Ag₈Cd₁₅Al₈IrO₃₂ [I-4, No. 82] was studied in r2SCAN, where its unit cell volume equals 1800 Å³ and its number of formula units Z equals 2. Within rev-vdW-DF2, Mo2ZrS4Te2 [P-3m1] is found to have a unit cell volume (Z = 1) of 191.6 Å³. Within r2SCAN+D3(BJ), TaMo₃Se₈ [Pmm2, No. 25] is found to have a unit cell volume of 249.7 Å³, a number of formula units Z of 1 and a volume per atom of 20.81 Å³. RhIn₂ [I4/mcm, No. 140] was studied in N12, where its unit cell volume equals 234.3 Å³ and its number of formula units Z equals 4. Within MACE-MPA-0+D3(BJ) (machine-learned potential), ordered W₀.₇₅Mo₀.₂₅Se₂ [Imm2, No. 44] is found to have a unit cell volume (24 atoms) of 494.5 Å³. Cl (chlorine) [Pbca, No. 61] was studied in r2SCAN+D3(BJ), where its unit cell volume (16 atoms) equals 437.7 Å³. Within HSE06+D3, InSiS₃ [C2/m, No. 12] is found to have a unit cell volume of 413.8 Å³ and a number of atoms in the cell of 20. Within r2SCAN, Hf₃CoIrCuInSb₂ [P3m1, No. 156] is found to have a unit cell volume (Z = 1) of 176.3 Å³. Within r2SCAN, Nb₃B₄ [Immm, No. 71] is found to have a unit cell volume of 146.4 Å³ and a number of formula units Z of 2. Ti₂WNi [P4/mmm, No. 123] was studied in EAM (force field), where its unit cell volume equals 62.37 Å³ and its number of formula units Z equals 1. SiSbI [P3m1] was studied in rev-vdW-DF2, where its unit cell volume (3 atoms) equals 86.79 Å³. Within r2SCAN, W3Au [Pm-3n] is found to have a unit cell volume (8 atoms) of 128.2 Å³. SnGe₂SeTe₂ [P3m1, No. 156] was studied in LDA, where its unit cell volume (6 atoms) equals 155.5 Å³. Within HSE06, SrCaSSe [R3m] is found to have a unit cell volume (hexagonal axes) of 322.8 Å³ and a number of atoms in the cell of 12. Within LDA, HfTiS₂Se₂ [P1, No. 1] is found to have a unit cell volume of 123.2 Å³ and a number of atoms in the cell of 6. Within r2SCAN, RbLaTi₂O₆ [Amm2, No. 38] is found to have a unit cell volume of 245.8 Å³, a number of formula units Z of 2 and a volume per atom of 12.29 Å³.